{"compound": "Pb5SSe2Te2", "space_group": "R3m", "method": "GGA-PBEsol", "cell volume (hexagonal axes) [Å³]": 891.5, "number of formula units Z": 3, "volume per atom [Å³]": 29.72}
{"compound": "TiCuB", "space_group": "Cmcm", "method": "r2SCAN+SOC", "cell volume V [Å³]": 129.5, "number of atoms in the cell": 12}
{"compound": "K2CoI4", "space_group": "I-42m", "method": "r²SCAN", "unit cell volume [Å³]": 585.6, "number of atoms in the cell": 14}
{"compound": "Zr3CN2", "space_group": "Immm", "method": "r²SCAN", "cell volume [Å³]": 149.0, "number of formula units Z": 2}
{"compound": "LiAgCuS2", "space_group": "C2/m", "method": "SevenNet-0 (machine-learned potential)", "unit-cell volume (Z = 2) [Å³]": 195.6}
{"compound": "Ga2Al2N3As", "space_group": "Pmm2", "method": "GGA-PBEsol", "unit cell volume (8 atoms) [Å³]": 106.0, "volume per atom [Å³]": 13.25}
{"compound": "Ti3PdSi4", "space_group": "Pm", "method": "RPBE", "unit cell volume [Å³]": 122.8, "number of formula units Z": 1}
{"compound": "ordered Mg0.2Zn0.8O", "space_group": "C2/m", "method": "HSE", "volume of the unit cell (20 atoms) [Å³]": 193.4, "volume per atom [Å³]": 9.670}
{"compound": "Pt3Al", "space_group": "I4/mcm", "method": "HSE", "cell volume V [Å³]": 234.1, "number of formula units Z": 4}
{"compound": "HfTa7N8", "space_group": "Cmmm", "method": "PET-OMAD-S (machine-learned potential)", "unit-cell volume [Å³]": 337.8, "number of atoms in the cell": 32}
{"compound": "AgAuTe2", "space_group": "P3m1", "method": "LDA", "unit cell volume (Z = 1) [Å³]": 114.1}
{"compound": "CaCd2ZnO4", "space_group": "Amm2", "method": "GGA-PBEsol", "volume of the conventional unit cell (16 atoms) [Å³]": 244.7}